1. rhombohedral Al$_{4}$Pt$_{2}$Ti (space group No. 166): PBEsol volume of the unit cell (hexagonal axes, Z = 3) 327.8 Å³
2. CaLaRu4 (space group F-43m): PBE cell volume V (Z = 4) 448.3 Å³
3. Ti2MoSeTe5 (space group Cm): r²SCAN+rVV10 unit cell volume (Z = 2) 468.4 Å³
4. cubic Cl$_{6}$K$_{2}$LiV (space group No. 225): r²SCAN+rVV10 conventional cell volume (Z = 4) 925.2 Å³
5. rhombohedral CuGaOS (space group No. 166): r2SCAN unit cell volume (hexagonal axes, Z = 6) 307.0 Å³, volume per atom 12.79 Å³
6. CdRuPdIn (space group F-43m): HISS+SOC unit cell volume 263.4 Å³, number of formula units Z 4
7. NbMn2 (space group P63/mmc): rev-vdW-DF2 cell volume 155.6 Å³, number of atoms in the cell 12
8. triclinic C$_{14}$H$_{12}$O$_{8}$S$_{4}$ (space group No. 2): rVV10 (remark: doubtful: the cell isn't fully relaxed) cell volume 419.0 Å³, number of formula units Z 1, volume per atom 11.03 Å³
9. orthorhombic Ga$_{16}$ReZr$_{31}$ (space group No. 42): r2SCAN unit-cell volume (192 atoms) 3859 Å³
10. AgAuCl4 (space group C2/c): r²SCAN+D3(BJ)-ATM+SOC unit-cell volume 590.0 Å³, number of atoms in the cell 24
11. orthorhombic GePtSe (space group No. 29): r2SCAN unit cell volume 222.8 Å³, number of atoms in the cell 12
12. hexagonal GeNi$_{2}$Sr (space group No. 194): r2SCAN cell volume V (8 atoms) 152.0 Å³
13. orthorhombic HfO$_{6}$Si$_{2}$ (space group No. 21): MACE-MPA-0+D3(BJ) (machine-learned potential) volume of the unit cell (Z = 2) 303.9 Å³
14. hexagonal AuC$_{2}$SnV$_{4}$ (space group No. 187): PET-OMAD-S (machine-learned potential) cell volume (Z = 1) 100.4 Å³, volume per atom 12.55 Å³
15. tetragonal Hf$_{2}$Ni (space group No. 140): LDA unit cell volume 199.8 Å³, number of formula units Z 4
16. NaRhGeO4 (space group P21/m): r2SCAN cell volume V 169.4 Å³, number of atoms in the cell 14
17. rhombohedral cesium hexafluoroniobate (space group No. 166): PBEsol cell volume (hexagonal axes) 470.5 Å³, number of formula units Z 3
18. B2PN (space group Amm2): GFN1-xTB (tight binding) unit cell volume 94.27 Å³, number of atoms in the cell 8
19. monoclinic Ba$_{2}$O$_{3}$V (space group No. 12): HISS conventional cell volume 196.4 Å³, number of formula units Z 2, volume per atom 16.36 Å³
20. cubic BaLaZn$_{4}$ (space group No. 216): LAK unit-cell volume (24 atoms) 590.4 Å³
21. orthorhombic C$_{7}$HfTa$_{6}$ (space group No. 71): PBEsol unit cell volume (Z = 2) 310.6 Å³
22. monoclinic CeO$_{6}$Ti$_{2}$ (space group No. 15): r2SCAN cell volume (36 atoms) 423.4 Å³
23. KB2AsO6 (space group R-3): PBEsol volume of the unit cell (hexagonal axes, 30 atoms) 345.6 Å³
24. trigonal C$_{6}$PbSi$_{5}$ (space group No. 157): PBE cell volume V (12 atoms) 138.9 Å³
25. monoclinic CuNa$_{4}$O$_{3}$ (space group No. 9): HSE06 volume of the unit cell 466.9 Å³, number of atoms in the cell 32
26. rhombohedral As$_{6}$B$_{7}$N (space group No. 146): PET-OMat-S (machine-learned potential) volume of the unit cell (hexagonal axes, Z = 3) 528.2 Å³
27. tetragonal AsCsNa$_{2}$O$_{4}$ (space group No. 121): HSE06 volume of the conventional unit cell (Z = 2) 272.3 Å³
28. antifluorite diberyllium boride: r²SCAN, at 300 K with vibrations unit cell volume 97.44 Å³, number of formula units Z 4
29. CrTi2O5 (space group Cmcm): r2SCAN volume of the conventional unit cell 362.2 Å³, number of formula units Z 4
30. rhombohedral Pb$_{31}$SbSe$_{32}$ (space group No. 160): r²SCAN+rVV10 cell volume (hexagonal axes, Z = 3) 5558 Å³, volume per atom 28.95 Å³
31. CoGe2 (space group Pnnm): optPBE-vdW unit-cell volume 93.90 Å³, number of atoms in the cell 6
32. monoclinic SSe$_{5}$Sn$_{3}$ (space group No. 8): LDA unit-cell volume 432.3 Å³, number of atoms in the cell 18